{"compound": "AlGaSb2", "space_group": "P3m1", "method": "PBEsol", "unit cell volume [Å³]": 347.2, "number of formula units Z": 3}
{"compound": "Mn4HTe2Br3", "space_group": "P2221", "method": "r2SCAN+rVV10", "volume of the conventional unit cell [Å³]": 518.2, "number of formula units Z": 2, "volume per atom [Å³]": 25.91}
{"compound": "Ti2W2Co2CuPt", "space_group": "Fmmm", "method": "LDA", "unit cell volume [Å³]": 419.1, "number of atoms in the cell": 32, "volume per atom [Å³]": 13.10}
{"compound": "Sn4SiGe3", "space_group": "Pmm2", "method": "r2SCAN", "volume of the conventional unit cell (8 atoms) [Å³]": 226.3}
{"compound": "ZrNbTi2Si4", "space_group": "Pmm2", "method": "PBEsol", "volume of the unit cell (8 atoms) [Å³]": 122.8, "volume per atom [Å³]": 15.35}
{"compound": "NaN3", "space_group": "R-3m", "method": "r2SCAN", "unit cell volume (hexagonal axes, 12 atoms) [Å³]": 170.3}
{"compound": "GaYO", "space_group": "Cmcm", "method": "r2SCAN+rVV10", "cell volume V [Å³]": 216.5, "number of formula units Z": 4, "volume per atom [Å³]": 18.04}
{"compound": "AlB2-type WB2", "space_group": "P6/mmm", "method": "r2SCAN", "conventional cell volume [Å³]": 26.28, "number of atoms in the cell": 3, "volume per atom [Å³]": 8.759}
{"compound": "Al3GaInP5", "space_group": "R3m", "method": "PBEsol", "cell volume V (hexagonal axes, 30 atoms) [Å³]": 639.8}
{"compound": "Sc4Ni3In", "space_group": "R-3m", "method": "PET-OMat-S (machine-learned potential)", "conventional cell volume (hexagonal axes, 24 atoms) [Å³]": 420.5}
{"compound": "ordered ZrSe1.5Te0.5", "space_group": "P3m1", "method": "rev-vdW-DF2", "cell volume V [Å³]": 160.8, "number of atoms in the cell": 6, "volume per atom [Å³]": 26.81}
{"compound": "AlCuIrTa", "space_group": "F-43m", "method": "B3PW91", "conventional cell volume (Z = 4) [Å³]": 234.1}